Simulation summary

Ba3Si2GeO9 (R-3m) was studied in rigid-ion Morse (force field), where its cell volume V (hexagonal axes, 45 atoms) equals 564.6 Å³.
RuNiCo2Si8 (I4/mmm) was studied in GFN1-xTB (tight binding), where its volume of the unit cell equals 352.3 Å³ and its number of formula units Z equals 2.
MoHf2Se2Te4 (P3m1) was studied in rev-vdW-DF2, where its unit cell volume (9 atoms) equals 243.4 Å³.
ZnCuNiTi (P4mm) was studied in DFT-PBE, where its unit cell volume equals 54.05 Å³ and its number of atoms in the cell equals 4.
Within PET-OMAD-S (machine-learned potential), ZnHg3Se2STe (Cm) is found to have a unit cell volume (16 atoms) of 440.0 Å³ and a volume per atom of 27.50 Å³.
VTlBr6 (F-43m) was studied in PET-OMat-S (machine-learned potential), where its cell volume V equals 1130 Å³ and its number of formula units Z equals 4.
Within DFT-HSE06, L11 PtCu (R-3m) is found to have a unit-cell volume (hexagonal axes, 6 atoms) of 82.28 Å³ and a volume per atom of 13.71 Å³.
Within DFT-PBEsol, cubic CsPbCl3 (Pm-3m) is found to have a volume of the conventional unit cell (Z = 1) of 177.0 Å³.
Within DFT-PBEsol, AlTlZnS4 (I-4) is found to have a volume of the conventional unit cell of 310.1 Å³, a number of atoms in the cell of 14 and a volume per atom of 22.15 Å³.
MgCNi3 (Pm-3m) was studied in MACE-MPA-0 (machine-learned potential), where its cell volume V (5 atoms) equals 55.35 Å³.
Within r²SCAN+rVV10, SnGeSeS (P2_1/m) is found to have a unit cell volume of 193.7 Å³, a number of formula units Z of 2 and a volume per atom of 24.21 Å³.
NbAlO4 (I-4m2) was studied in DFT-PBEsol, where its unit cell volume (12 atoms) equals 136.9 Å³ and its volume per atom equals 11.41 Å³.
Within PET-MAD-S 1.6 (machine-learned potential), WAlO4 (P21/c) is found to have a volume of the conventional unit cell (Z = 2) of 121.7 Å³.
Within DFT-PBEsol, Al3PtY4 (Pmm2) is found to have a cell volume V of 186.7 Å³, a number of formula units Z of 1 and a volume per atom of 23.34 Å³.
Sn2SSe (P-4m2) was studied in DFT-r2SCAN, where its unit-cell volume (4 atoms) equals 112.9 Å³.
Within mBEEF, ScGe2 (Cmcm) is found to have a conventional cell volume of 218.5 Å³, a number of formula units Z of 4 and a volume per atom of 18.21 Å³.
CmI2Br (C2/m) was studied in r²SCAN+rVV10, where its unit-cell volume (16 atoms) equals 676.0 Å³.
Pd4VW (P4/mmm) was studied in PET-OMat-S (machine-learned potential), where its unit cell volume (Z = 1) equals 89.90 Å³ and its volume per atom equals 14.98 Å³.
Within r²SCAN+rVV10, VS2Br2 (P-1) is found to have a unit cell volume of 233.1 Å³, a number of atoms in the cell of 10 and a volume per atom of 23.31 Å³.
Within DFT-PBEsol, Zr3O2 (R-3c) is found to have a unit cell volume (hexagonal axes) of 420.1 Å³, a number of formula units Z of 6 and a volume per atom of 14.00 Å³.
CsOs2O6 (Fd-3m) was studied in r²SCAN+D4, where its cell volume V (Z = 8) equals 1043 Å³.
Within DFT-r2SCAN, Ga4Pt5Sr2 (Fmmm) is found to have a volume of the conventional unit cell (Z = 4) of 862.8 Å³.
Within DFT-HSE06, Al6NP4As (P3m1) is found to have a unit cell volume of 228.6 Å³ and a number of atoms in the cell of 12.
Within DFT-r2SCAN, Sn2KSe4 (Cm) is found to have a unit cell volume (28 atoms) of 941.9 Å³.
Within DFT-r2SCAN, Pd21Ru3Y8 (Fm-3m) is found to have a conventional cell volume (Z = 8) of 4390 Å³ and a volume per atom of 17.15 Å³.
Within DFT-r2SCAN, BaSnBi2 (P4/mmm) is found to have a volume of the conventional unit cell of 132.6 Å³ and a number of formula units Z of 1.
CaPb3F8 (Pm-3m) was studied in DFT-PBEsol, where its unit-cell volume (Z = 1) equals 193.1 Å³ and its volume per atom equals 16.09 Å³.
VO2(M1) (P21/c) was studied in r²SCAN+U, where its unit cell volume (Z = 4) equals 118.6 Å³.
Within DFT-r2SCAN, Li3NaCl4 (Pm-3m) is found to have a unit-cell volume of 145.9 Å³ and a number of formula units Z of 1.
La2Pt5Si2 (P4/mmm) was studied in optB86b-vdW+U, where its cell volume V equals 167.4 Å³ and its number of atoms in the cell equals 9.
perovskite NiSmO3 (Pnma) was studied in DFT-r2SCAN, where its conventional cell volume (Z = 4) equals 216.6 Å³ and its volume per atom equals 10.83 Å³.
PCl5 (P2_1/c) was studied in r²SCAN+D3(BJ), where its cell volume equals 1338 Å³ and its number of atoms in the cell equals 48.